Computed values

FeB-type lanthanum monosilicide by PBE0 => cell volume 204.6 Å³, number of atoms in the cell 8